{"compound": "strontium manganese palladium oxide (Sr₂MnPdO₅)", "space_group": "P4/mmm", "method": "DFT (r2SCAN)", "cell volume (9 atoms) [Å³]": 113.1}
{"compound": "gold gallium antimonide (Au₈GaSb₂)", "space_group": "C2/m", "method": "DFT (r2SCAN)", "cell volume [Å³]": 456.1, "number of atoms in the cell": 22}
{"compound": "intermetallic Zr₂TaRu", "space_group": "Imm2", "method": "DFT (r2SCAN)", "cell volume [Å³]": 150.1, "number of formula units Z": 2}
{"compound": "ruthenium silicide (Ru₁₁Si₅)", "space_group": "Pm3̄m", "method": "DFT (r2SCAN)", "cell volume (Z = 1) [Å³]": 209.7}
{"compound": "Sc₄InSeS₂", "space_group": "P2/m", "method": "hybrid DFT (HSE06)", "cell volume [Å³]": 159.2, "number of atoms in the cell": 8}
{"compound": "Ag6Cu", "space_group": "R-3", "method": "PET-OMAD-S (machine-learned potential)", "cell volume (hexagonal axes, 21 atoms) [Å³]": 334.3}
{"compound": "Ge₅As₂Te₈", "space_group": "P3̄m1", "method": "r2SCAN+rVV10", "cell volume (15 atoms) [Å³]": 402.6}
{"compound": "francium platinum fluoride (Fr₂PtF₅)", "space_group": "P4/mmm", "method": "PET-MAD-S 1.6 (machine-learned potential)", "cell volume (8 atoms) [Å³]": 180.1, "volume per atom [Å³]": 22.51}
{"compound": "intermetallic LaIrIn₄", "space_group": "Pmma", "method": "DFT (r2SCAN)", "cell volume [Å³]": 283.2, "number of atoms in the cell": 12}
{"compound": "SrZnSbAs", "space_group": "P4/nmm", "method": "DFT (r2SCAN)", "cell volume (Z = 2) [Å³]": 202.5}
{"compound": "potassium yttrium copper antimonide (KYCu₂Sb₂)", "space_group": "P3̄m1", "method": "r2SCAN+rVV10", "cell volume (Z = 1) [Å³]": 150.7}
{"compound": "Ga₄Al₃InAs₆Sb₂", "space_group": "Cm", "method": "DFT (PBEsol)", "cell volume [Å³]": 797.2, "number of formula units Z": 2}